optB88-vdW run on SrZn5 (P6/mmm) finished: volume of the unit cell = 113.1 Å³, number of formula units Z = 1
r²SCAN+SOC run on CdPtSn (F-43m) finished: conventional cell volume = 259.5 Å³, number of formula units Z = 4
r2SCAN run on Sn4ZnSe5 (I4/mmm) finished: volume of the conventional unit cell = 537.0 Å³, number of atoms in the cell = 20, volume per atom = 26.85 Å³
HSE06 run on Ni5PdIn2 (I4/mmm) (remark: doubtful) finished: unit cell volume = 218.0 Å³, number of atoms in the cell = 16
r²SCAN+rVV10 run on CsPtCuC4 (Cmme) finished: conventional cell volume = 523.9 Å³, number of formula units Z = 4
r²SCAN+rVV10 run on UAsP (P4/nmm) finished: unit cell volume (6 atoms) = 122.0 Å³
r2SCAN run on AlMo3 (P4/mmm) finished: unit cell volume (4 atoms) = 61.67 Å³
MEAM (force field) run on MnFe3 (P4/mmm) finished: conventional cell volume = 47.46 Å³, number of formula units Z = 1